First-principles data

Ga6BAs7 (R3m) | GFN1-xTB (tight binding) | atomic volume: 22.4 Å3/atom
Sr2Tc2Si2C (C2/m) | r2SCAN | Vzz(Sr): -1.52 ×10²¹ V/m² | EFG asymmetry (Sr): 0.58 | size of the Sr NMR quadrupolar coupling CQ: 11.2 MHz | Sr NQR frequency ν_NQR (highest line): 1.82 MHz | Vzz(Tc): 5.18 ×10²¹ V/m² | EFG asymmetry (Tc): 0.92
vanadium diselenide (VSe₂) (No. 194) | r2SCAN+rVV10 | energy barrier for interlayer sliding: 1.96 meV/Å^2 | barrier height for layer gliding (at the higher-barrier gap where there are two): 1.96 meV/Å^2
CdSc₂O₄ (No. 62) | r2SCAN | theoretical band gap Eg: 3.03 eV
Nb₄SnB₃ (No. 194) | r2SCAN | mean imaginary dielectric constant ε₂ due to interband transitions at wavelengths of 800 to 2500 nm: 31
TaCo₂B₃ (No. 62) | r2SCAN | atomic volume: 8.8 Å3/atom
Pd₈CuAg₂ (No. 12) | r2SCAN | plasma frequency: 4.41 eV | Fermi-surface rms average of vF: 3.51 ×10⁵ m/s | ρλ: 11.7 ×10⁻¹⁶ Ω m² | smallest principal plasma frequency: 4.10 eV | maximum plasma frequency: 4.68 eV | ρλ product along the best axis: 9.59 ×10⁻¹⁶ Ω m²
CaTlO₆I (No. 149), fixed BaTlO₆I cell | r2SCAN | ⟨dNN⟩: 2.039 Å | mean distance d_avg of the 6 nearest atoms from the Ca site: 2.655 Å
Ti₆CN₂ (No. 12) | r2SCAN | mass density: 4.71 g/cm3 | E_hull (compound itself excluded from the hull): 26 meV/atom | E_coh: 6.24 eV atom⁻¹ | electronic DOS g(EF): 0.44 per eV per atom
DyCr₂Ge₂ (No. 139) | r2SCAN | imaginary part of the interband dielectric function at 3 eV: 18 | imaginary part of the interband dielectric function at 5 eV: 8.3
Ti₆InBi (No. 200) | PBEsol | E_form: -0.18 eV atom⁻¹
Zn₂GaAsO₆ (No. 15), valence-band holes | HSE06 with spin–orbit coupling | thermoelectric power at 600 K and a carrier density of 1e+18 cm⁻³: 839 μV/K | thermoelectric power at 600 K and a carrier density of 1e+19 cm⁻³: 640 μV/K | thermoelectric power at 600 K and a carrier density of 1e+20 cm⁻³: 442 μV/K | thermoelectric power at 600 K and a carrier density of 1e+21 cm⁻³: 245 μV/K
SiGe (18.75% Ge)/SiGe (71.875% Ge) heterojunction, coherently strained to (001)-oriented Si | HSE06 with spin–orbit coupling | Ec(second layer) - Ec(first layer): 0.204 eV | Ev(first layer) - Ev(second layer): -0.554 eV | theoretical energy gap of the first layer: 0.980 eV | theoretical energy gap of the second layer: 0.630 eV
NaAlSi3O8 (P-1), electrons | r2SCAN with spin–orbit coupling | peak thermoelectric power factor per relaxation time at room temperature: 3.0 ×10¹⁰ W/(m K² s) | peak thermoelectric power factor per relaxation time at 600 K: 8.2 ×10¹⁰ W/(m K² s) | peak thermoelectric power factor per relaxation time at 900 K: 15 ×10¹⁰ W/(m K² s)
LaIr4Ge6 (I-42m) | r2SCAN | second-order elastic constant C11: 283 GPa | second-order elastic constant C12: 89.1 GPa | second-order elastic constant C13: 98.8 GPa | second-order elastic constant C33: 318 GPa | second-order elastic constant C44: 81.0 GPa | second-order elastic constant C66: 24.2 GPa
Se₂F (No. 12) | vdW-DF3-opt1 (remark: doubtful: the smearing may have much effect on the result) | B0: 28 GPa
titanium disilicide (TiSi₂) (No. 63), fixed ZrSi₂ cell | PBEsol+DMFT | largest persistent d-electron local moment in the paramagnet: 0.086 Bohr magnetons | largest unscreened (instantaneous) d-shell local moment: 1.633 Bohr magnetons | mass enhancement factor: 1.133
Ta₂TiSiC₄ (No. 156), (112̄0)-oriented surface, 6.5 Å thick | r2SCAN | density of states within about 0.2 eV of the Fermi energy: 0.342 states/eV per atom
Sr2MnHfS5 (Cmc21) | r2SCAN | AFM ordering temperature (TN): 43 K | TMF: 245 K | paramagnetic Curie temperature θp: -249 K | magnon energy bandwidth: 26 meV | highest magnon speed: 16 km/s
Ir2S3 (Pbcn), interstitial H, in the growth that favours it most | r2SCAN with HSE06 band edges (remark: further charges may be stable) | defect formation energy at mid-gap: 2.25 eV
titanium dioxide-II (No. 60), (010)-oriented surface, outermost layer 2 O, subsurface Ti, from the bulk band edges | r2SCAN | E_vac − E_CBM: 4.40 eV [experiment: TiO2 (phase not stated): surface electron affinity 3.9 eV]
indium nitride (0001)A with a magnesium chloride (0001) overlayer | r2SCAN+rVV10 with HSE06 band edges | Ev(film) - Ev(substrate): -1.43 eV | Ec(film) - Ec(substrate): 4.89 eV
titanium trialuminide (TiAl₃) (No. 139) | r2SCAN | ZPE-induced relative change in equilibrium volume: 0.67 % of volume | volume V at room temperature: 15.78 Å3/atom | theoretical density at a temperature of 300 K: 3.39 g/cm3 | static bulk modulus: 115 GPa | K(T = 0 K): 113 GPa | K(T = 300 K): 111 GPa [experiment: TiAl3 (D0_22, I4/mmm): density 3.369 g/cm³; TiAl3 (tI8, I4/mmm): bulk modulus 105.6 GPa (polycrystal, average of single-crystal constants)]
Y₃GaO₆ (No. 36), at 5 GPa | r2SCAN (remark: doubtful) | orientationally averaged effective hole mass (harmonic average): 1.872 m0